DFT results

* monoclinic NaAg$_3$Ti$_2$Se$_6$ (Cm): r2SCAN+rVV10 unit cell volume (24 atoms) 541.0 Å³
* trigonal BaGaSb (P3m1): r2SCAN unit cell volume (Z = 1) 97.20 Å³
* orthorhombic Ba$_2$ZnO$_3$ (Immm): LDA unit cell volume (12 atoms) 199.2 Å³
* triclinic C$_{14}$H$_{18}$Br$_2$At$_2$N$_2$ (P$\bar{1}$): r2SCAN unit cell volume 505.9 Å³, number of atoms in the cell 38
* tetragonal NaNbO$_3$ (P4mm): HSE06 unit cell volume (5 atoms) 61.65 Å³
* rhombohedral ZnSbAs (R3m): r2SCAN+rVV10 unit cell volume (hexagonal axes) 194.3 Å³, number of atoms in the cell 9
* orthorhombic Sn$_4$SSe$_3$ (Pmmm): r2SCAN unit cell volume 212.8 Å³, number of formula units Z 1
* monoclinic HgTl$_2$SnI$_4$ (C2/m): MACE-MPA-0 (machine-learned potential) unit cell volume 684.1 Å³, number of atoms in the cell 16
* cubic VW$_7$ (Im$\bar{3}$m): r2SCAN+rVV10 unit cell volume (Z = 2) 247.7 Å³
* orthorhombic SnSi$_3$Ge$_4$C$_8$ (Fmm2): PBEsol unit cell volume 749.5 Å³, number of atoms in the cell 64
* wurtzite InAs: PBE unit cell volume (4 atoms) 118.4 Å³
* cubic NbV$_4$In (F$\bar{4}$3m): r2SCAN unit cell volume 368.9 Å³, number of formula units Z 4